GeSi₂O₆ [C222, #21] ((001) biaxial strain, ε∥ = +2.25%, ε⊥ = 0) was studied in MACE-MPA-0+D3(BJ) (machine-learned potential), where its energy relative to the unstrained structure equals 11.31 meV per atom and its ⟨σ∥⟩ (tension positive) equals 5.323 GPa.
Al2BAs3 [I-4m2] (-1.5% biaxial strain in the (110) plane, other dimensions held) was studied in LDA, where its energy relative to the unstrained structure equals 6.047 meV per atom and its ⟨σ∥⟩ (tension positive) equals -3.393 GPa.